formula, space group, method, result
W2Zn3Pb2SrO12, I41/acd, r²SCAN+U, magnetic moment per formula unit 0.00 μB
GaCoLa2O6, C2/m, r²SCAN+rVV10, net magnetic moment 0.00 μB/formula unit
CrCo2Ni, R-3m, r²SCAN, total magnetic moment 0.06 μB/formula unit
Li2Si2O5, Ccc2, r²SCAN+rVV10, magnetic moment 0.00 μB per formula unit